Simulation summary

Formula; Space group; Case; Method; Remark; Result
Lu₅GaS₉; P1̄; Lu-on-Ga antisite; r2SCAN with HSE06 band edges; -; "(0/+1) donor level above the valence band 0.87 eV; (0/+1) donor level below the conduction band 1.89 eV"
TiGeO4; Cmmm; F on O's site, site 4h at 0.2 0 0.5; r2SCAN with HSE06 band edges; further charges may be stable; "(0/+1) donor level above the valence band 2.75 eV; (0/+1) donor level below the conduction band 0.14 eV"
InVO4; Cmcm; Mg on In's site; r2SCAN with HSE06 band edges; -; "(-1/0) acceptor level above the valence band 0.91 eV; (-1/0) acceptor level below the conduction band 3.80 eV"
chalcopyrite CdSnP₂; -; Cd-site Li; HSE06; -; "(-1/0) acceptor level above the valence band 0.03 eV; (-1/0) acceptor level below the conduction band 1.17 eV"
monoclinic ZrO₂; P2₁/c; Zr-site Ge; HSE06; -; "(0/+1) donor level above the valence band 0.58 eV; (0/+1) donor level below the conduction band 4.63 eV; (-2/0) transition level above the valence band 3.71 eV; (-2/0) transition level below the conduction band 1.50 eV"
h-BN; P6₃/mmc; N-site C; PBE0; -; "(0/+1) donor level above the valence band 0.40 eV; (-1/0) acceptor level above the valence band 2.81 eV"
cubic HfV₂O₇; Pa3̄; O-site Cl, crystallographic site 24d, x/a = 0.06, y/b = 0.7, z/c = 0.41; r2SCAN with HSE06 band edges; further charges may be stable; (0/+1) donor level above the valence band 3.20 eV
SrCa₂P₂; P3̄m1; Ca-site Li; r2SCAN+rVV10 with HSE06 band edges; -; "(0/+3) transition level above the valence band 0.06 eV; (0/+3) transition level below the conduction band 2.26 eV; (-1/0) acceptor level above the valence band 0.45 eV; (-1/0) acceptor level below the conduction band 1.87 eV"